Computed values

We ran r2SCAN+rVV10 on a-Se0.52Sb0.4Ge0.08 (remark: a learned potential made the glass; this method failed its lab check; its conductivities tend to be low) and found that its AF thermal conductivity at 100 K is 0.141 W m-1 K-1, its AF thermal conductivity at 150 K is 0.149 W m-1 K-1, its AF thermal conductivity at 200 K is 0.152 W m-1 K-1, its AF thermal conductivity at 250 K is 0.154 W m-1 K-1, its AF thermal conductivity at 400 K is 0.156 W m-1 K-1 and its AF thermal conductivity at 500 K is 0.156 W m-1 K-1.

When a-Zr0.33Ti0.3Hf0.23Al0.14O1.93 is calculated with r2SCAN+rVV10 (remark: a learned potential made the glass; this method failed its lab check; its conductivities tend to be low), the AF thermal conductivity at 100 K is 0.430 W m-1 K-1, the AF thermal conductivity at 150 K is 0.629 W m-1 K-1, the AF thermal conductivity at 200 K is 0.781 W m-1 K-1, the AF thermal conductivity at 250 K is 0.892 W m-1 K-1, the AF thermal conductivity at 400 K is 1.08 W m-1 K-1 and the AF thermal conductivity at 500 K is 1.13 W m-1 K-1.

When amorphous aluminum silicon yttrium oxynitride (Al0.52Si0.3Y0.18O1.348N0.201) is calculated with r2SCAN+rVV10 (remark: a learned potential made the glass; this method failed its lab check; its conductivities tend to be low), the AF thermal conductivity at 600 K is 1.25 W m-1 K-1.

We ran r2SCAN+rVV10 on a-Te0.79Ge0.13Sb0.08 (remark: a learned potential made the glass; this method failed its lab check; its conductivities tend to be low) and found that its AF thermal conductivity at 100 K is 0.130 W m-1 K-1, its AF thermal conductivity at 150 K is 0.134 W m-1 K-1, its AF thermal conductivity at 200 K is 0.135 W m-1 K-1, its AF thermal conductivity at 250 K is 0.136 W m-1 K-1, its AF thermal conductivity at 400 K is 0.137 W m-1 K-1 and its AF thermal conductivity at 500 K is 0.137 W m-1 K-1.

We ran r2SCAN+rVV10 on a-S0.39Ge0.22Sb0.2Se0.19 (remark: a learned potential made the glass; this method failed its lab check; its conductivities tend to be low) and found that its AF thermal conductivity at 600 K is 0.183 W m-1 K-1.

We ran r2SCAN+rVV10 on a-Te0.56Ge0.24As0.2 (remark: a learned potential made the glass; this method failed its lab check; its conductivities tend to be low) and found that its AF thermal conductivity at 100 K is 0.120 W m-1 K-1, its AF thermal conductivity at 150 K is 0.124 W m-1 K-1, its AF thermal conductivity at 200 K is 0.126 W m-1 K-1, its AF thermal conductivity at 250 K is 0.127 W m-1 K-1, its AF thermal conductivity at 400 K is 0.128 W m-1 K-1 and its AF thermal conductivity at 500 K is 0.128 W m-1 K-1.

When amorphous aluminum hafnium silicon oxynitride (Al0.56Hf0.33Si0.11O0.688N0.688) is calculated with r2SCAN+rVV10 (remark: a learned potential made the glass; this method failed its lab check; its conductivities tend to be low), the AF thermal conductivity at 600 K is 1.07 W m-1 K-1.

When amorphous Si oxynitride with 11% N is calculated with r2SCAN+rVV10 (remark: a learned potential made the glass; the cells have voids; this method failed its lab check; its conductivities tend to be low), the AF thermal conductivity at 100 K is 0.449 W m-1 K-1, the AF thermal conductivity at 150 K is 0.645 W m-1 K-1, the AF thermal conductivity at 200 K is 0.785 W m-1 K-1, the AF thermal conductivity at 250 K is 0.887 W m-1 K-1, the AF thermal conductivity at 400 K is 1.07 W m-1 K-1 and the AF thermal conductivity at 500 K is 1.14 W m-1 K-1.

When a-Si0.94Mg0.06Ox is calculated with r2SCAN+rVV10 (remark: a learned potential made the glass; this method failed its lab check; its conductivities tend to be low), the AF thermal conductivity at 100 K is 0.459 W m-1 K-1, the AF thermal conductivity at 150 K is 0.635 W m-1 K-1, the AF thermal conductivity at 200 K is 0.757 W m-1 K-1, the AF thermal conductivity at 250 K is 0.845 W m-1 K-1, the AF thermal conductivity at 400 K is 1.00 W m-1 K-1 and the AF thermal conductivity at 500 K is 1.06 W m-1 K-1.

When a-La0.75Hf0.25O1.63 is calculated with r2SCAN+rVV10 (remark: a learned potential made the glass; this method failed its lab check; its conductivities tend to be low), the AF thermal conductivity at 600 K is 0.829 W m-1 K-1.

We ran r2SCAN+rVV10 on amorphous aluminum zirconium oxynitride (Al0.76Zr0.24O0.81N0.54) (remark: a learned potential made the glass; this method failed its lab check; its conductivities tend to be low) and found that its AF thermal conductivity at 100 K is 0.464 W m-1 K-1, its AF thermal conductivity at 150 K is 0.721 W m-1 K-1, its AF thermal conductivity at 200 K is 0.919 W m-1 K-1, its AF thermal conductivity at 250 K is 1.07 W m-1 K-1, its AF thermal conductivity at 400 K is 1.31 W m-1 K-1 and its AF thermal conductivity at 500 K is 1.39 W m-1 K-1.

We ran r2SCAN+rVV10 on a-Se0.88P0.12 (remark: a learned potential made the glass; this method failed its lab check; its conductivities tend to be low) and found that its AF thermal conductivity at 100 K is 0.118 W m-1 K-1, its AF thermal conductivity at 150 K is 0.123 W m-1 K-1, its AF thermal conductivity at 200 K is 0.125 W m-1 K-1, its AF thermal conductivity at 250 K is 0.126 W m-1 K-1, its AF thermal conductivity at 400 K is 0.127 W m-1 K-1 and its AF thermal conductivity at 500 K is 0.128 W m-1 K-1.

We ran r2SCAN+rVV10 on a-Zn0.46In0.26Zr0.15Ga0.13O1.34 (remark: a learned potential made the glass; this method failed its lab check; its conductivities tend to be low) and found that its AF thermal conductivity at 600 K is 0.933 W m-1 K-1.

We ran r2SCAN+rVV10 on a-Hf0.58Sr0.31Ta0.11O1.75 (remark: a learned potential made the glass; this method failed its lab check; its conductivities tend to be low) and found that its AF thermal conductivity at 600 K is 0.814 W m-1 K-1.

When a-In0.34Sn0.29Zn0.29Zr0.08O1.54 is calculated with r2SCAN+rVV10 (remark: a learned potential made the glass; this method failed its lab check; its conductivities tend to be low), the AF thermal conductivity at 100 K is 0.459 W m-1 K-1, the AF thermal conductivity at 150 K is 0.611 W m-1 K-1, the AF thermal conductivity at 200 K is 0.715 W m-1 K-1, the AF thermal conductivity at 250 K is 0.787 W m-1 K-1, the AF thermal conductivity at 400 K is 0.897 W m-1 K-1 and the AF thermal conductivity at 500 K is 0.929 W m-1 K-1.

When a-Se0.76Sb0.24 is calculated with r2SCAN+rVV10 (remark: a learned potential made the glass; this method failed its lab check; its conductivities tend to be low), the AF thermal conductivity at 100 K is 0.132 W m-1 K-1, the AF thermal conductivity at 150 K is 0.138 W m-1 K-1, the AF thermal conductivity at 200 K is 0.140 W m-1 K-1, the AF thermal conductivity at 250 K is 0.142 W m-1 K-1, the AF thermal conductivity at 400 K is 0.143 W m-1 K-1 and the AF thermal conductivity at 500 K is 0.143 W m-1 K-1.

We ran r2SCAN+rVV10 on amorphous zirconium hafnium oxynitride (Zr0.73Hf0.27O0.819N0.787) (remark: a learned potential made the glass; this method failed its lab check; its conductivities tend to be low) and found that its AF thermal conductivity at 600 K is 1.06 W m-1 K-1.

When a-Si0.8Ca0.2Ox is calculated with r2SCAN+rVV10 (remark: a learned potential made the glass; this method failed its lab check; its conductivities tend to be low), the AF thermal conductivity at 100 K is 0.435 W m-1 K-1, the AF thermal conductivity at 150 K is 0.594 W m-1 K-1, the AF thermal conductivity at 200 K is 0.703 W m-1 K-1, the AF thermal conductivity at 250 K is 0.781 W m-1 K-1, the AF thermal conductivity at 400 K is 0.923 W m-1 K-1 and the AF thermal conductivity at 500 K is 0.975 W m-1 K-1.

When a-Sn0.45Zn0.23Ge0.21Si0.11O1.77 is calculated with r2SCAN+rVV10 (remark: a learned potential made the glass; this method failed its lab check; its conductivities tend to be low), the AF thermal conductivity at 600 K is 0.761 W m-1 K-1.

When a-Al0.62Y0.31La0.07Ox is calculated with r2SCAN+rVV10 (remark: a learned potential made the glass; this method failed its lab check; its conductivities tend to be low), the AF thermal conductivity at 100 K is 0.442 W m-1 K-1, the AF thermal conductivity at 150 K is 0.645 W m-1 K-1, the AF thermal conductivity at 200 K is 0.794 W m-1 K-1, the AF thermal conductivity at 250 K is 0.902 W m-1 K-1, the AF thermal conductivity at 400 K is 1.08 W m-1 K-1 and the AF thermal conductivity at 500 K is 1.13 W m-1 K-1.

We ran r2SCAN+rVV10 on a-Se0.45As0.2Te0.2Ge0.15 (remark: a learned potential made the glass; this method failed its lab check; its conductivities tend to be low) and found that its AF thermal conductivity at 100 K is 0.119 W m-1 K-1, its AF thermal conductivity at 150 K is 0.125 W m-1 K-1, its AF thermal conductivity at 200 K is 0.128 W m-1 K-1, its AF thermal conductivity at 250 K is 0.129 W m-1 K-1, its AF thermal conductivity at 400 K is 0.131 W m-1 K-1 and its AF thermal conductivity at 500 K is 0.131 W m-1 K-1.

We ran r2SCAN+rVV10 on a-Se0.86Ge0.14 (remark: a learned potential made the glass; this method failed its lab check; its conductivities tend to be low) and found that its AF thermal conductivity at 600 K is 0.130 W m-1 K-1.

We ran r2SCAN+rVV10 on amorphous silicon aluminum oxynitride (Si0.66Al0.34O0.483N0.898) (remark: a learned potential made the glass; this method failed its lab check; its conductivities tend to be low) and found that its AF thermal conductivity at 100 K is 0.500 W m-1 K-1, its AF thermal conductivity at 150 K is 0.803 W m-1 K-1, its AF thermal conductivity at 200 K is 1.04 W m-1 K-1, its AF thermal conductivity at 250 K is 1.21 W m-1 K-1, its AF thermal conductivity at 400 K is 1.52 W m-1 K-1 and its AF thermal conductivity at 500 K is 1.62 W m-1 K-1.

We ran r2SCAN+rVV10 on a-Te0.64As0.21Si0.15 (remark: a learned potential made the glass; this method failed its lab check; its conductivities tend to be low) and found that its AF thermal conductivity at 600 K is 0.115 W m-1 K-1.